| Formula | Symmetry | Case | observed | Method | Remark | Electron-phonon resistivity at 300 K [micro-ohm cm] |
|---|---|---|---|---|---|---|
| hcp Mg | P63/mmc | - | resistivity = 4.45 μΩ cm (hexagonal, 298 K) | DFT-PBEsol | - | 3.8 |
| Y2RhAgAl4 | Amm2, orthorhombic | - | - | DFT-PBEsol | - | 37.4 |
| Ta2V3Si | P63/mmc | - | - | DFT (r2SCAN) | - | 74.0 |
| Hf2Si2TeSe | P4mm, tetragonal | - | - | DFT-PBEsol | doubtful | 22.9 |
| Na2CdPb | F-43m, cubic | - | - | DFT (r2SCAN) | - | 22.4 |
| La3Ni4Ga2 | C2/m, monoclinic | - | - | DFT (r2SCAN) | - | 99.0 |
| Mo2GaC MAX phase | P63/mmc, hexagonal | - | - | DFT (r2SCAN) | - | 32.0 |
| rock-salt TiN | Fm-3m | - | resistivity = 25 μΩ cm (bulk) | DFT (r2SCAN) | - | 16.0 |
| Mo4RhPt3 | Amm2 | - | - | DFT (r2SCAN) | - | 14.8 |
| Nb2W4Mo3 | P-3m1, trigonal | - | - | DFT-PBEsol | - | 5.1 |
| RhNiAl2 | Cm, monoclinic | - | - | DFT (r2SCAN) | - | 12.6 |
| Nb2Ag | P4/nmm | - | - | DFT-PBEsol | - | 29.8 |
| BaSrZn | F-43m, cubic | - | - | DFT-PBEsol | - | 101.7 |
| Zr3Ir2NiZnAl2 | Amm2 | on the lattice of Ti3Ir2NiZnAl2 | - | DFT-PBEsol | - | 65.8 |
| V3SnC2 | P63/mmc | - | - | DFT-PBEsol | - | 33.7 |
| ScIr2In | P4/mmm, tetragonal | - | - | DFT (r2SCAN) | - | 10.0 |
| MnIr4 | I4/m | - | - | DFT-PBEsol | - | 20.0 |
| Mg3CuGa3Ge2 | P-62m, hexagonal | - | - | DFT (r2SCAN) | - | 17.9 |
| MnCu4In | P63mc | - | - | DFT-PBEsol | - | 18.0 |
| TiMoAgAl | Pmmm, orthorhombic | - | - | DFT-PBEsol | - | 21.4 |
| ScAl3 | R-3m, rhombohedral | - | - | DFT (r2SCAN) | - | 14.4 |
| Zr3TiN4 | R-3m, rhombohedral | - | - | DFT (r2SCAN) | - | 21.0 |
| SrYPt2As2 | P63/mmc | - | - | PBEsol+SOC | - | 39.0 |
| SrMgGaAl2 | Imm2 | - | - | DFT-PBEsol | - | 15.9 |
| CuAg | Fd-3m, cubic | - | - | DFT (r2SCAN) | - | 3.1 |
| Sc3SbTe2 | P-3m1, trigonal | - | - | DFT (r2SCAN) | - | 42.3 |
| YCu2Si2 | I4/mmm, tetragonal | - | - | DFT (r2SCAN) | - | 9.9 |
| NiAs-type RhTe | - | - | - | PBEsol+SOC | - | 24.0 |
| BaZnGaSi2 | I-4m2 | - | - | DFT (r2SCAN) | - | 17.5 |
| Ti2Ta2N3 | I4/mmm, tetragonal | - | - | DFT-PBEsol | - | 34.3 |
| B2 ScRu | Pm-3m | - | - | DFT (r2SCAN) | - | 6.6 |
| V2GaN | R-3m, rhombohedral | - | - | DFT (r2SCAN) | - | 37.4 |